First-principles data

Compound  Space group  Theory  Remark  Result
NiSi2  I4/mcm  DFT-r2SCAN  -  unit-cell volume (Z = 4) 146.1 Å³
Al2NiMn  P4/mmm  MACE-MPA-0 (machine-learned potential)  -  volume of the conventional unit cell 50.59 Å³; number of formula units Z 1
BaPbTi2O6  P4/mmm  DFT-r2SCAN  -  unit-cell volume (Z = 1) 125.0 Å³; volume per atom 12.50 Å³
Sc2ZnGeN4  I-4  DFT-r2SCAN  -  volume of the conventional unit cell (16 atoms) 205.6 Å³
SiC  P-6m2  DFT-r2SCAN  -  unit-cell volume (Z = 1) 17.96 Å³
ZnMnLa6N2  I4/mmm  DFT-r2SCAN  doubtful  unit cell volume (Z = 2) 501.1 Å³; volume per atom 25.05 Å³
BaIn2SiSe2S4  P31  HSE06+D3  -  volume of the conventional unit cell (30 atoms) 751.8 Å³
RhNi6Fe3  P21/m  DFT-r2SCAN  -  unit cell volume (Z = 2) 227.0 Å³; volume per atom 11.35 Å³
FeC2N2S2  P-1  rVV10  -  unit cell volume (7 atoms) 115.2 Å³; volume per atom 16.46 Å³
V2MnBa2O9  P21  PBE+U  -  volume of the conventional unit cell (28 atoms) 435.1 Å³
Al2Ni3Ta  P4/mmm  DFT-HSE06  -  unit-cell volume 74.77 Å³; number of formula units Z 1
AlB3SbAs3  Pm  DFT-HSE06  -  unit cell volume 134.7 Å³; number of formula units Z 1
isokite (MgCaPO4F)  -  SevenNet-0+D3(BJ) (machine-learned potential)  -  volume of the unit cell (Z = 4) 366.9 Å³
Na2Rb3Br5  I4/mmm  PET-MAD-S 1.6 (machine-learned potential)  -  unit cell volume 718.6 Å³; number of atoms in the cell 20
LiAgGa2Se4  I-4  DFT-HSE06  -  unit cell volume (16 atoms) 388.5 Å³; volume per atom 24.28 Å³
BaMgNi5P2  P4/mmm  MACE-MPA-0 (machine-learned potential)  -  unit-cell volume (Z = 1) 141.7 Å³; volume per atom 15.74 Å³